Calculated properties

monoclinic KLaSiSe4 (P2_1, no. 4) / DFT-r2SCAN / total magnetic moment 0.00 μB per formula unit
hexagonal K3Ba3Bi2Sb (P-62m, no. 189) / DFT-r2SCAN / total spin moment 0.00 μB per formula unit
CoAuZn2 (P4/mmm) / DFT-PBE / magnetic moment 0.20 μB/formula unit
MgBe4TeSe4 (Cc) / r2SCAN+rVV10 / total magnetic moment per formula unit 0.00 μB
cubic FeNi6Ga (Fm-3m, no. 225) / DFT-PBE / magnetic moment per formula unit 5.61 μB
monoclinic Rb2Zn3TeS3 (Cc, no. 9) / r2SCAN+rVV10 / net moment per formula unit 0.00 μB
FeNiSi2 (P4/mmm) / r2SCAN+SOC (remark: another spin order may be lower) / magnetic moment per formula unit 1.45 μB
HoAu2 (I4/mmm) / PBEsol+SOC (remark: other calculations of this phase find no net moment) / total magnetic moment per formula unit 3.56 μB